Formula; Symmetry; Theory; Result
K2LiAgSe2; Ibam; r2SCAN+rVV10; "hole mass (along c) 0.62 m_e; hole mass (along a) 0.84 m_e"
LaGdN2; R-3m; r²SCAN; "hole mass (in the ab plane) 0.46 m_e; hole mass (along c) 0.63 m_e"
ScOCl; Pmmn; r2SCAN+rVV10; "hole mass (along b) 1.4 m_e; hole mass (along a) 1.5 m_e; hole mass (along c) 6.8 m_e"
tetragonal CuK2Br4; #123; r2SCAN+rVV10; hole mass (in the ab plane) 1.6 m_e
SrSn4Te5; Immm; r2SCAN+rVV10; "hole mass (along b) 0.067 m_e; hole mass (along a) 0.097 m_e; hole mass (along c) 0.22 m_e"
monoclinic C16H12N2; #14; r2SCAN+rVV10; hole mass (along a) 2.9 m_e
orthorhombic Hf2La2O7; #36; r²SCAN; "hole mass (along c) 2.8 m_e; hole mass (along b) 6.7 m_e; hole mass (along a) 9.5 m_e"
Sr2NF; R-3m; r²SCAN; hole mass (in the ab plane) 4.5 m_e
orthorhombic Ca3H5Br; #63; r²SCAN; "hole mass (along c) 0.49 m_e; hole mass (along a) 0.56 m_e; hole mass (along b) 9.6 m_e"
tetragonal MnCs2Cl4F2; #139; r2SCAN+U+rVV10; hole mass (in the ab plane) 1.0 m_e
K5CrO4F2; Amm2; r2SCAN+U; "hole mass (along b) 14 m_e; hole mass (along c) 15 m_e"
trigonal TiPmSbO6; #163; r²SCAN; "hole mass (in the ab plane) 8.0 m_e; hole mass (along c) 3.5 m_e"
NaLiCaCl4; Imma; r2SCAN+rVV10; "hole mass (along a) 0.88 m_e; hole mass (along c) 7.5 m_e"
triclinic C10H10N2O; #2; r2SCAN+rVV10; "hole mass (at 7° from [111]) 2.3 m_e; hole mass (at 16° from a) 36 m_e"
monoclinic Rb2N2Se; #15; r2SCAN+rVV10; "hole mass (at 5° from [101]) 2.3 m_e; hole mass (along b) 2.5 m_e; hole mass (at 5° from [10−1]) 2.5 m_e"
Pr2SiO4Te; P21/c; r²SCAN; "hole mass (along c) 0.37 m_e; hole mass (along b) 1.1 m_e"